r²SCAN+SOC run on Sr2CeHfO6 (P2_1/c, No. 14) finished: valence spin splitting = 0.00 meV, valence spin splitting coefficient α = 0.00 eV Å, conduction spin splitting = 0.00 meV, conduction spin splitting coefficient α = 0.00 eV Å